First-principles data

r²SCAN gives BP in P-6m2, hexagonal a unit cell volume of 20.76 Å³ and a number of atoms in the cell of 2. HSEsol gives Ti2GaN MAX phase a unit cell volume of 99.76 Å³ and a number of formula units Z of 2. r2SCAN+rVV10 predicts that αII-VO(PO4) has a unit cell volume (14 atoms) of 157.6 Å³. PBE+D3(BJ) predicts that InGaSe2 in P-6m2, hexagonal has a unit cell volume of 213.8 Å³ and a number of formula units Z of 2. GGA-PBE predicts that Mg2TiGeO6 in R3, rhombohedral has a unit cell volume (hexagonal axes, Z = 3) of 309.4 Å³. GFN1-xTB (tight binding) predicts that SnGe2 in P-3m1, trigonal has a unit cell volume of 162.2 Å³ and a number of atoms in the cell of 6. r²SCAN gives Ga2Al4P3Sb3 in P-4m2, tetragonal a unit cell volume of 294.8 Å³ and a number of atoms in the cell of 12. r²SCAN predicts that SrGa2HfO6 in Imm2, orthorhombic has a unit cell volume of 223.5 Å³ and a number of atoms in the cell of 20. DFT-LDA gives W2Ta3Ni in P4/mmm, tetragonal a unit cell volume (6 atoms) of 92.16 Å³. r²SCAN gives InGeSiAs in Cc, monoclinic a unit cell volume of 392.5 Å³ and a number of atoms in the cell of 16. r2SCAN+U predicts that MnSiO3 clinopyroxene has a unit cell volume of 460.4 Å³, a number of atoms in the cell of 40 and a volume per atom of 11.51 Å³. GGA-PBEsol gives ScInZnSe3 in Cmcm a unit cell volume of 561.2 Å³ and a number of formula units Z of 4. HSE predicts that Cu2Sb in P4/nmm has a unit cell volume of 98.72 Å³ and a number of atoms in the cell of 6. MACE-MPA-0 (machine-learned potential) gives FeB2 in P6/mmm, hexagonal a unit cell volume of 21.22 Å³, a number of formula units Z of 1 and a volume per atom of 7.074 Å³. MACE-MPA-0 (machine-learned potential) gives SnHfSiO6 in P2, monoclinic a unit cell volume (9 atoms) of 182.0 Å³. GGA-PBEsol predicts that CsScGeBr3Cl3 in P1, triclinic has a unit cell volume (9 atoms) of 315.6 Å³ and a volume per atom of 35.07 Å³. r²SCAN gives hP12-WB2 a unit cell volume of 109.6 Å³ and a number of atoms in the cell of 12. MACE-MPA-0 (machine-learned potential) predicts that HfTa2C3 in P-3m1, trigonal has a unit cell volume (6 atoms) of 69.17 Å³. PET-OMat-S (machine-learned potential) predicts that In3Al2Sb5 in R3m has a unit cell volume (hexagonal axes) of 1017 Å³, a number of formula units Z of 3 and a volume per atom of 33.90 Å³. MACE-MPA-0 (machine-learned potential) predicts that Mg2PdAuAl in C2/c, monoclinic has a unit cell volume (20 atoms) of 368.3 Å³. MACE-MPA-0 (machine-learned potential) predicts that Mg2YPO6 in Cc has a unit cell volume (Z = 4) of 471.1 Å³. HSE predicts that SiP in Pnnm, orthorhombic has a unit cell volume of 163.0 Å³, a number of atoms in the cell of 8 and a volume per atom of 20.38 Å³. r²SCAN predicts that Au4InSn2Sb in Pmm2, orthorhombic has a unit cell volume (Z = 1) of 176.0 Å³. MACE-MPA-0 (machine-learned potential) predicts that ZrTiN2 in P-6m2, hexagonal has a unit cell volume of 43.33 Å³, a number of formula units Z of 1 and a volume per atom of 10.83 Å³. r²SCAN predicts that Gd2LuNi9 in R-3m, rhombohedral has a unit cell volume (hexagonal axes, Z = 3) of 505.4 Å³ and a volume per atom of 14.04 Å³. GGA-PBEsol predicts that Pb2SSe in R-3m, rhombohedral has a unit cell volume (hexagonal axes) of 323.0 Å³ and a number of formula units Z of 3. PBEsol+D3(BJ) predicts that β-Li3N has a unit cell volume (8 atoms) of 65.06 Å³ and a volume per atom of 8.133 Å³. r²SCAN predicts that InZr2TiN5 in P21 has a unit cell volume (Z = 4) of 424.4 Å³. HSEsol predicts that YAg2Si2 in Fmmm, orthorhombic has a unit cell volume (Z = 4) of 358.0 Å³. PBE+D3(BJ) gives NaGaBr4 in Cmcm, orthorhombic a unit cell volume (24 atoms) of 788.0 Å³. GGA-PBEsol gives hcp Ni in P63/mmc, hexagonal a unit cell volume of 20.78 Å³, a number of atoms in the cell of 2 and a volume per atom of 10.39 Å³. r²SCAN gives TlAg3S2 in C2/m a unit cell volume of 534.2 Å³, a number of atoms in the cell of 24 and a volume per atom of 22.26 Å³.